First-principles data

According to PET-MAD, on a structure that it relaxed and DFT didn't, BPt2(0001) (space group P63/mmc) has a ΔE_ads of C* (MLFF energy, MLFF-optimised geometry) of 3.74 eV, an energy of adsorption of CH3 from a machine-learning force field (MLFF) at the MLFF-relaxed geometry of 0.10 eV and a difference in adsorption energies (C minus CH3) from geometry optimisation with a machine-learned force field of 3.64 eV.